According to rigid-ion Morse (force field), Ge1 O3 Zn1 (space group R-3) has a cell volume (hexagonal axes, 60 atoms) of 590.5 Å³ and a volume per atom of 9.842 Å³.
At the PBEsol level, Cl3 Cs1 Ge1 (space group R3m) shows a cell volume V (hexagonal axes, 15 atoms) of 442.8 Å³ and a volume per atom of 29.52 Å³.
At the PBEsol level, B2 NiMn shows a volume of the conventional unit cell (2 atoms) of 23.73 Å³ and a volume per atom of 11.87 Å³.
At the r²SCAN level, Ni3Pt5Si4 (space group I-42m) shows a unit cell volume (Z = 2) of 342.5 Å³.
According to r2SCAN+U, Dy2 Mn1 O7 Sb1 (space group Imma) has a volume of the conventional unit cell of 534.2 Å³ and a number of formula units Z of 4.
According to LDA, CdHg4SeTe4 (space group P1) has a cell volume of 314.7 Å³ and a number of atoms in the cell of 10.
According to PBEsol, Fe1 Mg1 O4 Pb2 (space group Pmmm) has a conventional cell volume of 112.3 Å³ and a number of atoms in the cell of 8.
At the PBEsol level, Cs2PtF6 (space group Fm-3m) shows a unit cell volume of 721.5 Å³, a number of formula units Z of 4 and a volume per atom of 20.04 Å³.
According to PET-OMat-S (machine-learned potential), AlGaS2Se (space group Cc) has a cell volume of 510.3 Å³, a number of atoms in the cell of 20 and a volume per atom of 25.52 Å³.
According to LDA, Li2TaO3 (space group C2/m) has a cell volume of 219.9 Å³, a number of formula units Z of 4 and a volume per atom of 9.162 Å³.
According to r²SCAN, Be7 O8 Zn1 (space group C2) has a unit-cell volume (32 atoms) of 235.8 Å³.
At the r²SCAN level, Ac1 Ag2 La1 Se4 (space group P2/m) shows a cell volume V (Z = 1) of 215.7 Å³.
At the MACE-MPA-0 (machine-learned potential) level, Co3 Ru1 Si4 (space group R3) shows a unit cell volume (hexagonal axes, Z = 3) of 274.1 Å³ and a volume per atom of 11.42 Å³.
At the r2SCAN+rVV10 level, C1 N2 Y4 (space group P4_122) shows a unit cell volume of 500.1 Å³ and a number of atoms in the cell of 28.
At the r²SCAN level, Nb3 O8 W1 (space group Pm-3m) shows a cell volume of 121.6 Å³ and a number of atoms in the cell of 12.
At the PBE level, Cu2 O4 Y1 (space group I4_1/a) shows a conventional cell volume (28 atoms) of 313.0 Å³.
At the PET-OMAD-S (machine-learned potential) level, FeB-type TiB shows a cell volume V of 83.23 Å³, a number of atoms in the cell of 8 and a volume per atom of 10.40 Å³.
At the LDA level, Mg1 Si2 (space group R-3m) shows a unit cell volume (hexagonal axes, Z = 3) of 166.6 Å³.
According to HSE06, As2 Cu3 Rb3 (space group R-3m) has a unit cell volume (hexagonal axes) of 672.0 Å³ and a number of atoms in the cell of 24.
According to r²SCAN, NaLiGeF6 (space group P312) has a conventional cell volume (Z = 1) of 106.4 Å³.
At the r²SCAN level, TiIr (space group Cmcm) shows a conventional cell volume (16 atoms) of 244.6 Å³.
According to PBEsol, ordered Sc0.75In0.25N (space group Pm-3m) has a unit cell volume of 92.94 Å³ and a number of atoms in the cell of 8.
According to HSE06+D3, C6H3Cl3 (space group C2/c) has a volume of the conventional unit cell of 731.1 Å³ and a number of atoms in the cell of 48.
At the rigid-ion Morse (force field) level, TiO2(B) (space group C2/m) (remark: doubtful: it relaxed to a cell whose proportions differ from the given one's by over 8%) shows a unit cell volume (Z = 8) of 294.1 Å³.
At the SevenNet-0 (machine-learned potential) level, N2 Sr1 Zn2 (space group P-3m1) shows a cell volume V (5 atoms) of 69.16 Å³ and a volume per atom of 13.83 Å³.
According to HSE06, Al1 La1 (space group Cmcm) has a cell volume V (16 atoms) of 425.6 Å³.
According to r²SCAN, Al1 N5 Si3 (space group Pna2_1) has a unit cell volume of 384.1 Å³ and a number of formula units Z of 4.
According to PBEsol, Cd3HgS3Se (space group P3m1) has a volume of the conventional unit cell of 205.6 Å³ and a number of formula units Z of 1.
At the r2SCAN+rVV10 level, Pb1 S1 Se1 Sn1 (space group P2_1/m) shows a conventional cell volume of 213.0 Å³ and a number of atoms in the cell of 8.
According to BEEF-vdW, tetragonal TlInSe2 has a cell volume of 491.0 Å³ and a number of formula units Z of 4.
At the r2SCAN+rVV10 level, BaBi2Te4 (space group R-3m) shows a cell volume (hexagonal axes) of 779.9 Å³, a number of atoms in the cell of 21 and a volume per atom of 37.14 Å³.
According to r2SCAN+rVV10, γ-P3N5 (space group Imm2) has a unit cell volume of 147.8 Å³, a number of formula units Z of 2 and a volume per atom of 9.240 Å³.